rhombohedral IrY₃O₆ (R-3, rhombohedral), conduction-band electrons; r2SCAN + spin-orbit coupling (remark: The electrons are so heavy that they may hop rather than move in bands, which the calculation assumes); thermoelectric power at 900 K and a carrier density of 1e+18 cm⁻³ -829 μV/K; thermoelectric power at 900 K and a carrier density of 1e+19 cm⁻³ -631 μV/K; thermoelectric power at 900 K and a carrier density of 1e+20 cm⁻³ -432 μV/K; thermoelectric power at 900 K and a carrier density of 1e+21 cm⁻³ -232 μV/K
TlTbS2 (R-3m), at 300 K; r2SCAN+rVV10; frequency below which phonons contribute 50% of κL 63 cm^-1; frequency below which phonons contribute 90% of κL 129 cm^-1
K3Cu3P2 (R-3m), electrons; HSE06 + spin-orbit coupling; thermoelectric power at 600 K and a carrier density of 1e+18 cm⁻³ -603 μV/K; thermoelectric power at 600 K and a carrier density of 1e+19 cm⁻³ -405 μV/K; thermoelectric power at 600 K and a carrier density of 1e+20 cm⁻³ -217 μV/K; thermoelectric power at 600 K and a carrier density of 1e+21 cm⁻³ -82 μV/K
CsRa2I5 (Immm); r2SCAN+rVV10; convex hull distance ΔE_hull 65 meV atom⁻¹; atomisation energy per atom 3.36 eV atom⁻¹; ρ 4.97 g/cm³; formation energy E_f calculated with spin–orbit coupling (SOC) -1.918 eV atom⁻¹